Simulation summary

According to r²SCAN, Zr2Ir2Cu2AlGa (P-4m2) has a cell volume V of 124.3 Å³ and a number of formula units Z of 1.

At the r²SCAN level, CsSrI3 (Cmcm) shows a volume of the unit cell of 970.8 Å³ and a number of formula units Z of 4.

At the r²SCAN level, Y4Sb3Bi (Pmmm) shows a unit cell volume (8 atoms) of 242.8 Å³ and a volume per atom of 30.35 Å³.

At the PET-OMat-S (machine-learned potential) level, BaCuAlSi2 (I-4m2) shows a unit cell volume (10 atoms) of 200.5 Å³.

At the GGA-PBE level, ordered Hf0.125Zr0.875Si (C2) shows a unit cell volume of 564.3 Å³ and a number of atoms in the cell of 32.

According to GGA-PBEsol, ordered In0.25Al0.375Ga0.375P0.75Sb0.25 (Cm) has a cell volume V of 754.0 Å³, a number of atoms in the cell of 32 and a volume per atom of 23.56 Å³.

At the r²SCAN level, Ir4GaAl3 (P4/mmm) shows a unit-cell volume of 108.1 Å³, a number of formula units Z of 1 and a volume per atom of 13.51 Å³.

At the GGA-PBEsol level, ordered CsRhSe1.5S0.5 (Cm) shows a cell volume V of 380.5 Å³, a number of atoms in the cell of 16 and a volume per atom of 23.78 Å³.

According to r²SCAN+rVV10, Ba2GeSb4S10 (P42/mbc) has a cell volume V (Z = 4) of 1761 Å³.

At the r²SCAN level, Co2HfGe2 (I4/mmm) shows a unit cell volume (Z = 2) of 141.3 Å³.

According to PBE+D3(BJ), Janus PtSeS (P3m1) has a unit cell volume (Z = 1) of 55.08 Å³ and a volume per atom of 18.36 Å³.

At the LDA level, ordered Ge0.5Sn0.5HfC (P3m1) shows a unit cell volume (6 atoms) of 106.0 Å³.

According to MACE-MPA-0 (machine-learned potential), NiP (P63/mmc) has a unit cell volume of 50.29 Å³ and a number of formula units Z of 2.

At the r²SCAN level, Ca2YNbO6 (P21/c) shows a unit cell volume of 261.4 Å³ and a number of atoms in the cell of 20.

According to PET-MAD-S 1.6 (machine-learned potential), Mg3Y3ZnSi2 (P-62m) has a conventional cell volume of 194.8 Å³ and a number of atoms in the cell of 9.

At the GGA-PBE level, Lu3Pt5Si (P-62m) shows a conventional cell volume of 166.2 Å³, a number of formula units Z of 1 and a volume per atom of 18.47 Å³.

According to HSE06, MgBeZn2Se4 (R3m) has a conventional cell volume (hexagonal axes) of 537.1 Å³ and a number of formula units Z of 3.

At the GGA-PBEsol level, Nb8Fe (Fmmm) shows a unit-cell volume (Z = 4) of 598.9 Å³.

According to PET-MAD-S 1.6 (machine-learned potential), SrCa2SSe2 (Immm) has a unit cell volume of 319.8 Å³ and a number of atoms in the cell of 12.

At the GGA-PBEsol level, SrLaN4 (C2) shows a unit-cell volume of 174.0 Å³, a number of formula units Z of 2 and a volume per atom of 14.50 Å³.

At the r²SCAN level, ordered W0.375Mo0.625 (Pmm2) shows a conventional cell volume (8 atoms) of 125.9 Å³.

At the PW91 level, rock-salt HfN (Fm-3m) shows a volume of the unit cell of 93.48 Å³ and a number of formula units Z of 4.

At the WC level, LiTl2AlF6 (Fm-3m) shows a cell volume (Z = 4) of 534.5 Å³ and a volume per atom of 13.36 Å³.

According to r²SCAN+rVV10, SnHfSi2O8 (Cmmm) has a volume of the conventional unit cell (24 atoms) of 238.7 Å³ and a volume per atom of 9.944 Å³.